crystal & symmetry & method & remark & electronic thermal conductivity by Wiedemann Franz at 300 K [W/(m K)] & bulk over shear modulus & longitudinal sound speed [km/s] & transverse sound speed [km/s] & mean sound speed [km/s] & Debye temperature [K] & minimum lattice thermal conductivity [W/(m K)] \\
\hline
ScNi2Si2 & I4/mmm & DFT-r2SCAN & metallic, and in good metals electrons carry most of the heat & 46 & 2.29 & 6.82 & 3.58 & 4.01 & 498 & 1.4 \\
VW7 & P4/mmm & DFT-r2SCAN & metallic, and in good metals electrons carry most of the heat & 150 & 2.09 & 5.29 & 2.86 & 3.19 & 380 & 0.98 \\